Calculated properties

SiC in No. 160, freestanding sheet, number of layers: 2; HSE06 (remark: doubtful); surface electron affinity: 2.42 eV; vs measured: SiC (6H, P63mc): surface electron affinity = 3.45 eV
Sr2Cr3O8(001) surface in No. 2, top layer Sr, then 4 O, from the bulk band edges; r²SCAN+U; surface electron affinity: 1.36 eV
Na2LiPSe4(100) surface in No. 82, film thickness 7.1 Å; HISS; surface electron affinity: 3.37 eV
UTe4Br5(011) surface in No. 2, top layer Br, then U, from the bulk band edges; r²SCAN+rVV10; surface electron affinity: 5.20 eV